Computed values

| formula | symmetry | functional | result |
|---|---|---|---|
| Al9Fe3La | C2/m | r2SCAN | maximum ρλ over the transport axes 29.6 ×10⁻¹⁶ Ω m²; transport spin polarisation 30 % |
| AgCa2NZn | P21/m | r2SCAN | maximum ρλ over the transport axes 62.4 ×10⁻¹⁶ Ω m² |
| IrRu5V6 | P2/m | r2SCAN | maximum ρλ over the transport axes 47.7 ×10⁻¹⁶ Ω m² |
| Hf3RuGa3 | Cmcm | r2SCAN | maximum ρλ over the transport axes 27.1 ×10⁻¹⁶ Ω m² |
| Al4CaRu | Pmma | r2SCAN | maximum ρλ over the transport axes 42.2 ×10⁻¹⁶ Ω m² |
| GaLa2Rh | P21/m | r2SCAN | maximum ρλ over the transport axes 25.8 ×10⁻¹⁶ Ω m² |
| AgIn2Sn | P4/mmm | r2SCAN | maximum ρλ over the transport axes 10.4 ×10⁻¹⁶ Ω m² |
| AlCa2Ge3Pt4 | P-4m2 | r2SCAN | maximum ρλ over the transport axes 34.9 ×10⁻¹⁶ Ω m² |
| Ba2Bi4PtRh | Amm2 | r2SCAN+rVV10 | maximum ρλ over the transport axes 56.3 ×10⁻¹⁶ Ω m² |
| Sr2Mg6Al | C2/m | r2SCAN | maximum ρλ over the transport axes 24.0 ×10⁻¹⁶ Ω m² |
| TiCo6Ga5 | Cmmm | r2SCAN | maximum ρλ over the transport axes 50.8 ×10⁻¹⁶ Ω m² |
| Ir2MnTa | I4/mmm | r2SCAN | maximum ρλ over the transport axes 52.9 ×10⁻¹⁶ Ω m² |
| Mg6PtSn2 | Immm | r2SCAN | maximum ρλ over the transport axes 21.5 ×10⁻¹⁶ Ω m² |
| Al3Au2Hf2IrTi | Amm2 | r2SCAN | maximum ρλ over the transport axes 47.1 ×10⁻¹⁶ Ω m² |
| As2BaBiPd4 | P4/mmm | r2SCAN | maximum ρλ over the transport axes 100 ×10⁻¹⁶ Ω m² |
| Au2MnPt | P4/mmm | r2SCAN | maximum ρλ over the transport axes 31.2 ×10⁻¹⁶ Ω m² |
| CrMn2Ru3 | C2/c | r2SCAN | maximum ρλ over the transport axes 19.7 ×10⁻¹⁶ Ω m² |
| Au2GeMg4 | R-3m | r2SCAN | maximum ρλ over the transport axes 16.8 ×10⁻¹⁶ Ω m² |
| ScSnZr3 | P-1 | r2SCAN | maximum ρλ over the transport axes 39.6 ×10⁻¹⁶ Ω m² |
| CoNi2Pd3 | Pmmn | r2SCAN | maximum ρλ over the transport axes 12.5 ×10⁻¹⁶ Ω m²; transport spin polarisation 48 % |
| HfNTa | P4/nmm | r2SCAN | maximum ρλ over the transport axes 12.2 ×10⁻¹⁶ Ω m² |
| BaSrCu10 | Pmmm | r2SCAN | maximum ρλ over the transport axes 21.5 ×10⁻¹⁶ Ω m² |
| AlCaSn | P63/mmc | r2SCAN | maximum ρλ over the transport axes 144 ×10⁻¹⁶ Ω m² |
| La6AuGe2 | Immm | r2SCAN | maximum ρλ over the transport axes 52.0 ×10⁻¹⁶ Ω m²; transport spin polarisation -10 % |